Computed values

- fluorite-type magnesium fluoride: DFT-PBEsol unit cell volume 119.4 Å³, number of formula units Z 4, volume per atom 9.948 Å³
- CaV$_4$O$_9$ (P4/n): PBE+U unit cell volume (28 atoms) 368.8 Å³
- Rb$_2$ZrO(P$_2$O$_7$) (Pnma): DFT-r2SCAN unit cell volume 950.6 Å³, number of atoms in the cell 52
- Mg$_{14}$CdZnO$_{16}$ (P4/mmm): DFT-r2SCAN unit cell volume 307.8 Å³, number of atoms in the cell 32